Computed values

SnMgSeTe (space group P63mc) / HSE / computed electronic band gap: 1.26 eV